{"formula": "NbTiMoN3", "sg": "Amm2", "xc": "optB88-vdW", "unit cell volume [Å³]": 123.6, "number of formula units Z": 2, "volume per atom [Å³]": 10.30}
{"formula": "α-gold monoselenide", "sg": "C2/m", "xc": "r2SCAN+rVV10", "unit cell volume [Å³]": 375.8, "number of atoms in the cell": 16}
{"formula": "rubidium lithium molybdate", "sg": "P31c", "xc": "r²SCAN", "unit cell volume [Å³]": 251.1, "number of formula units Z": 2}
{"formula": "Ge₂Si₃", "sg": "R3m", "xc": "MACE-MPA-0 (machine-learned potential)", "unit cell volume (hexagonal axes) [Å³]": 645.5, "number of atoms in the cell": 30}
{"formula": "In₂Ga₂AlP₅", "sg": "Imm2", "xc": "LDA", "unit cell volume (20 atoms) [Å³]": 433.9}
{"formula": "SnReSSe₃", "sg": "Pm", "xc": "r2SCAN+rVV10", "unit cell volume (6 atoms) [Å³]": 137.2}
{"formula": "rock-salt silver fluoride", "sg": "Fm-3m", "xc": "PBEsol", "unit cell volume (Z = 4) [Å³]": 116.2, "volume per atom [Å³]": 14.52}
{"formula": "Ti₅Mo₃", "sg": "P4/mmm", "xc": "PBEsol", "unit cell volume [Å³]": 126.1, "number of formula units Z": 1}
{"formula": "Pb₅TeS₄", "sg": "R-3m", "xc": "r2SCAN+rVV10", "unit cell volume (hexagonal axes, 30 atoms) [Å³]": 831.9}
{"formula": "In₃Ga₂ScN₆", "sg": "Pmm2", "xc": "HSE06", "unit cell volume (12 atoms) [Å³]": 166.2}
{"formula": "InBSb2", "sg": "R3m", "xc": "PBE", "unit cell volume (hexagonal axes) [Å³]": 323.8, "number of formula units Z": 3, "volume per atom [Å³]": 26.99}
{"formula": "Fe₂Rh₈PtAuGa₄", "sg": "I4/mmm", "xc": "PET-OMat-S (machine-learned potential)", "unit cell volume [Å³]": 457.6, "number of atoms in the cell": 32}